[HSE06] LaCu₅ in F4̄3m: DOS within ~0.2 eV of EF = 0.375 states/eV per atom, polycrystalline shear modulus in the Voigt-Reuss-Hill approximation = 22.28 GPa, VRH Young's modulus = 61.68 GPa, c11 = 125.3 GPa, c12 = 70.62 GPa, c44 = 19.43 GPa